Computed values

r2SCAN+U gives triclinic Li<sub>3</sub>Cu<sub>2</sub>HP<sub>4</sub>O<sub>14</sub> in P-1, No. 2 an average Li Bader charge of 0.92 e, an average Cu Bader charge of 1.31 e, an average H Bader charge of 0.67 e, an average P Bader charge of 3.86 e and an average O Bader charge of -1.54 e.
r2SCAN gives LaGaN2 in Pbca a ΔE<sub>f</sub> of -0.95 eV/atom.
r2SCAN+U gives the (010) surface plane of monoclinic BiCo<sub>2</sub>BP<sub>2</sub>O<sub>10</sub> in P2<sub>1</sub>/m, No. 11 (outermost layer half a plane of O, subsurface half a plane of O, P, Co, O, O, BiBO<sub>2</sub>, O, O, Co, P and 2 O) an E<sub>surf</sub> of 1.30 J/m2.
r2SCAN predicts that orthorhombic La<sub>6</sub>AlGe<sub>2</sub> in Immm, No. 71 has an avg. Bader vol. (La) of 30.2 Å3, an avg. Bader vol. (Al) of 39.9 Å3 and an avg. Bader vol. (Ge) of 30.1 Å3.